First-principles data

[r2SCAN meta-GGA] Fe₄ZnN in C2/c: E_form = 0.01 eV atom⁻¹